{"compound": "melt-quenched amorphous Hf₁₂.₅Al₂₅O₆₂.₅", "system": "Agᵢ", "method": "HSE", "remark": "this method failed its lab check; a learned potential made the glass", "standard deviation over sites of the transition level above valence band (+2/+1) [eV]": 0.37, "standard deviation over sites of the transition level above valence band (+1/0) [eV]": 0.21, "standard deviation over sites of the transition level above valence band (0/-1) [eV]": 0.24, "standard deviation over sites of the transition level above valence band (+1/-1) [eV]": 0.21}
{"compound": "amorphous Si3N4", "system": "As on N's site", "method": "HSE", "remark": "this method failed its lab check in oxides; a learned potential made the glass; the carrier often lies away from the defect", "standard deviation over sites of the transition level above valence band (0/-1) [eV]": 0.52}
{"compound": "melt-quenched amorphous Hf₁₈.₁₈Si₁₈.₁₈O₄₅.₄₅N₁₈.₁₈", "system": "P_Si", "method": "HSE", "remark": "this method failed its lab check in oxides; a learned potential made the glass", "standard deviation over sites of the transition level above valence band (+1/-1) [eV]": 0.15}